r2SCAN gives Ti₃Mn₂Hg (P4/mmm) a cell volume V of 96.36 Å³ and a number of formula units Z of 1. PBE gives HfTaN2 (P4/nmm) a cell volume V (Z = 2) of 90.06 Å³. r²SCAN+rVV10 gives YRhOsS₅ (C2/m) a cell volume V of 567.4 Å³ and a number of formula units Z of 4. SevenNet-l3i5 (machine-learned potential) predicts that Li₂SnTeO₆ (R3) has a cell volume V (hexagonal axes) of 323.3 Å³ and a number of atoms in the cell of 30. r²SCAN+rVV10 predicts that Pu2I2Cl3 (C2/m) has a cell volume V (14 atoms) of 391.0 Å³ and a volume per atom of 27.93 Å³. LDA predicts that SnSTe (C2/m) has a cell volume V of 323.1 Å³ and a number of formula units Z of 4. r2SCAN gives BAl3N3P (Amm2) a cell volume V (16 atoms) of 177.9 Å³. PET-OMAD-S (machine-learned potential) predicts that Ga₃P₂Sb (P3m1) has a cell volume V of 136.0 Å³ and a number of formula units Z of 1. r2SCAN gives NpSbTe (P4/nmm) a cell volume V of 175.2 Å³, a number of atoms in the cell of 6 and a volume per atom of 29.20 Å³. rVV10 gives ZrWS2Te2 (P3m1) a cell volume V (6 atoms) of 147.0 Å³ and a volume per atom of 24.51 Å³. HSE06 gives AuInSTe (Cm) a cell volume V (8 atoms) of 237.1 Å³. r2SCAN gives BaSbF (P21/m) a cell volume V (6 atoms) of 175.9 Å³.